Calculated properties

Calculations on rock-salt europium selenide (Fm-3m) with GGA-PBE yield a conventional cell volume of 228.1 Å³, a number of formula units Z of 4 and a volume per atom of 28.51 Å³.